DFT-r2SCAN run on CuHf4Si4 [C2/m] finished: plasma frequency ωp = 3.36 eV, vF,rms = 4.75 ×10⁵ m/s, λ × ρ0 = 21.7 ×10⁻¹⁶ Ω m², minimum unscreened plasma frequency = 3.18 eV, largest intraband plasma frequency = 3.62 eV, resistivity × MFP along the best axis = 18.7 ×10⁻¹⁶ Ω m²
DFT-r2SCAN run on Nb3Na2Cl9 [C2/m] finished: effective mass mn* for electrons 3° away from the a axis = 6.4 m0, conduction-band effective mass along b = 11 m0, conduction-band effective mass at 3° from the normal to the (001) plane = 12 m0
r2SCAN+U run on MnFeO4B(210) [Pnma], 3 O termination above O finished: γ_surf = 0.72 J/m^2
r2SCAN+rVV10 run on Ba2Au4SnSb3 [P-4m2] finished: zz component of the Ba electric-field-gradient tensor in its principal axis system = 1.75 ×10²¹ V/m², (Vxx − Vyy)/Vzz at the Ba site = 0.74, absolute value of eQV_zz/h at the barium nucleus = 9.98 MHz, highest Ba NQR frequency = 5.43 MHz, zz component of the Sn electric-field-gradient tensor in its principal axis system = -19.3 ×10²¹ V/m², (Vxx − Vyy)/Vzz at the Sn site = 0.00
DFT-HSE06 run on h-boron nitride [P63/mmc], Al_B–B_N pair (remark: Al_B–B_N(+4) may not be converged; Al_B–B_N(+3) may not be converged) finished: trap level Et − Ev (4+/3+) = 0.02 eV, trap depth Ec − Et (4+/3+) = 5.53 eV
DFT-r2SCAN run on Fe9Nb2Sc [R-3m] finished: number of electrons in occupied 3d states per Sc atom = 1.9, mean energy of the filled scandium 3d states measured from the Fermi level = -2.03 eV, number of electrons in occupied 4d states per Nb atom = 4.3, mean energy of the filled niobium 4d states measured from the Fermi level = -2.61 eV, number of electrons in occupied 3d states per Fe atom = 6.8, mean energy of the filled iron 3d states measured from the Fermi level = -2.53 eV
DFT-r2SCAN run on GaNi2LaP [P4/nmm] finished: stiffness coefficient c11 = 210 GPa, stiffness coefficient c12 = 72.5 GPa, stiffness coefficient c13 = 103 GPa, stiffness coefficient c33 = 191 GPa, stiffness coefficient c44 = 81.0 GPa, stiffness coefficient c66 = 45.6 GPa
DFT-r2SCAN run on AgBiW2O8 (silver bismuth tungstate) [I-4], evaluated at temperature T = 300 K finished: lattice thermal conductivity (κl) along [100] = 1.1 W m-1 K-1, κ_lat (b axis) = 1.1 W m-1 K-1, lattice thermal conductivity κl in the c direction = 1.0 W m-1 K-1
HISS run on SrMoO4 (strontium molybdate) [P21/c], (001)-oriented surface, film 10.5 angstroms in thickness finished: surface electron affinity χ = 2.66 eV
DFT-r2SCAN run on AlCuSc2 [Amm2] finished: Re(ε) at 633 nm = -5.6, dielectric loss factor ε″ at 633 nm wavelength = 13
DFT-r2SCAN run on beta-copper gallium oxide finished: r2SCAN electronic dielectric constant = 5.69
r2SCAN with the coupling to phonons run on Al3RuSc4 [P4/mmm] finished: r2SCAN electronic specific heat coefficient γ, including any spin-orbit correction = 7.77 mJ/(mol K²)
DFT-r2SCAN run on Ga3Co2RhZr3 [P-62m] finished: heat of formation = -0.64 eV atom⁻¹
DFT-r2SCAN run on NiVSb2 [Pnma] finished: zz component of the V electric-field-gradient tensor in its principal axis system = 1.44 ×10²¹ V/m², (Vxx − Vyy)/Vzz at the V site = 0.07, absolute value of eQV_zz/h at the vanadium nucleus = 1.81 MHz, highest V NQR frequency = 0.387 MHz, zz component of the Ni electric-field-gradient tensor in its principal axis system = 1.96 ×10²¹ V/m², (Vxx − Vyy)/Vzz at the Ni site = 0.81
DFT-r2SCAN run on Nb3Hf2Si4 [P21/c] (remark: metallic, and in good metals electrons carry most of the heat) finished: ratio of bulk to shear moduli (K/G) = 1.56, longitudinal wave speed cL = 6.36 km/s, shear wave velocity = 3.74 km/s, Debye sound velocity vD = 4.14 km/s, Debye temperature TD = 485 K, minimum lattice thermal conductivity κ_min = 1.2 W m-1 K-1
r2SCAN+rVV10 run on TbCsGeBr6 [P312] finished: heat of formation = -1.59 eV atom⁻¹